DFT results

r2SCAN run on V4SnC2S [P-6m2] finished: shear modulus = 92.7 GPa, Young's modulus = 234 GPa, Poisson ratio = 0.26, density = 6.34 g/cm³, hydrostatic bulk modulus = 163 GPa, universal anisotropy index = 0.05
r²SCAN+rVV10 run on AlV2Te4 [Fd-3m, #227] finished: nearest neighbours (Al–Te) = 2.63 Å, nearest neighbours (V–Te) = 2.79 Å
r2SCAN run on RhCu8 [I4/mmm, #139] finished: bulk modulus = 175 GPa
r²SCAN with spin–orbit coupling run on Ca3Ni7B2 [R-3m, #166] (remark: The undoped crystal's own electrons and holes change the coefficient by 10 μV/K or more up to 10²¹ per cm³ at 300 K, up to 10²¹ at 600 K and up to 10²¹ at 900 K, and the second set's often at heavier doping and lower temperature too. Those values, of which some even have their sign reversed, hang on the overlap, and on giving electrons and holes the same relaxation time. r2SCAN can close a real gap. HSE06 gives these bands no gap) finished: undoped conductivity over relaxation time (a, 300 K) = 65 ×10¹⁸ per Ω m s, undoped conductivity over relaxation time (a, 600 K) = 72 ×10¹⁸ per Ω m s, undoped conductivity over relaxation time (a, 900 K) = 80 ×10¹⁸ per Ω m s, undoped conductivity over relaxation time (c, 300 K) = 170 ×10¹⁸ per Ω m s, undoped conductivity over relaxation time (c, 600 K) = 180 ×10¹⁸ per Ω m s, undoped conductivity over relaxation time (c, 900 K) = 190 ×10¹⁸ per Ω m s
r2SCAN run on Nb2AuB2 [Cmmm, #65] finished: electrons per atom (filled shells, Nb 4d) = 4.2, band centre from the Fermi level (filled shells, Nb 4d) = -3.24 eV, electrons per atom (filled shells, Au 5d) = 9.5, band centre from the Fermi level (filled shells, Au 5d) = -5.15 eV, electrons per atom (filled shells, B 2p) = 2.5, band centre from the Fermi level (filled shells, B 2p) = -5.01 eV
r2SCAN run on Sr2Pt3InGe4 [P-4m2] finished: nearest neighbours (Pt–Ge) = 2.49 Å, nearest neighbours (In–Ge) = 2.71 Å, nearest neighbours (Sr–Ge) = 3.32 Å
r²SCAN with HSE06 band edges run on Ba3Lu4O9 [R3], interstitial H finished: transition level above valence band (+1/-1) = 2.96 eV, transition level below conduction band (+1/-1) = 2.03 eV
r2SCAN run on K2NiNp3O12 [C2/m, #12] finished: electron mass (along b) = 25 m_e